First-principles data

With r²SCAN+U, we obtain for Cr3(P2O7)2 in P-1 a fully spin-polarised energy range at the top of the valence band of 1.88 eV and an opposite-spin conduction band edge above the CBM of 0.83 eV.
With DFT-r2SCAN, we obtain for cubic Ba₂CdReO₆ in Fm3̄m a fully spin-polarised energy range at the top of the valence band of 2.48 eV and an opposite-spin conduction band edge above the CBM of 0.26 eV.
With r²SCAN+rVV10, we obtain for triclinic CuC₁₀N₂H₈Br₄ in P1̄ a fully spin-polarised energy range at the top of the valence band of 0.64 eV and an opposite-spin conduction band edge above the CBM of 1.38 eV.
With DFT-r2SCAN, we obtain for rhombohedral EuHf(SO₄)₃ in R3c a fully spin-polarised energy range at the top of the valence band of 5.00 eV and an opposite-spin conduction band edge above the CBM of 0.03 eV.